Simulation summary

With r2SCAN meta-GGA, we obtain for the (11-22) BaCa2SbN surface (P63/mmc, no. 194) (remark: may be polar) a surface energy of 0.87 J/m². Calculations on the (10-12) Ba4Pb3Ti4Nb4O24 surface (P-3m1, no. 164) with r2SCAN meta-GGA yield a surface energy of 1.02 J/m². Calculations on the (111) NbW surface (Fd-3m, no. 227) (14.8 Å film) with GGA-PBEsol yield a surface energy of 3.22 J/m². Calculations on the (010) Mg3SSe2 surface (Cc, no. 9) (12.4 Å film) with HSE06 hybrid DFT yield a surface energy of 0.54 J/m². Calculations on the (0001) As2Te3 surface (P63cm, no. 185) with r2SCAN+rVV10 (remark: may be polar) yield a surface energy of 0.28 J/m². With PBEsol+D3(BJ), we obtain for the (010) BaAu2GeTe4 surface (I222, no. 23) (15.9 Å film) (remark: doubtful: it includes the strain energy of another functional's geometry) a surface energy of 0.48 J/m². With HISS+SOC, we obtain for the (100) IrGe surface (Pnma, no. 62) (13.9 Å film) (remark: doubtful: it includes the strain energy of another functional's geometry) a surface energy of 2.42 J/m². With r2SCAN meta-GGA, we obtain for the (112) Ba3PbMgUO9 surface (P4/nmm, no. 129) (remark: may be polar) a surface energy of 1.04 J/m².